Computed values

Calculations on BiO4Zr [P-1, triclinic] with r2SCAN+rVV10 with the gap of HSE06, with independent particles yield a film extinction coefficient at 633 nm of 0.00 and a n_film(633 nm) of 2.44.